| compound | space group | case | method | result |
|---|---|---|---|---|
| IrAl3 | P6_3/mmc, no. 194 | temperature: 600 K | r2SCAN | frequency at which the normalised accumulated lattice thermal conductivity reaches 50% 80 cm-1; frequency at which the normalised accumulated lattice thermal conductivity reaches 90% 190 cm-1 |
| MoFe5Pt6 | Immm, no. 71 | - | r2SCAN | Mo 4d contribution to N(E_F) in states per eV per Mo atom 1.00; Fe 3d contribution to N(E_F) in states per eV per Fe atom 0.59; Pt 5d contribution to N(E_F) in states per eV per Pt atom 0.26 |
| Sn5Sb | P6/mmm, no. 191 | - | r2SCAN | average Bader volume per Sn atom 27.4 Å^3; average Bader volume per Sb atom 30.5 Å^3 |
| Ba2Ag2ZnO2Se2 | Cmce, no. 64 | - | r2SCAN | bulk modulus divided by modulus of rigidity 1.81; longitudinal speed of sound 3.83 km/s; transverse elastic wave velocity v_t 2.16 km/s; v_m 2.40 km/s; T_D 261 K; minimum lattice thermal conductivity 0.60 W/(m K) |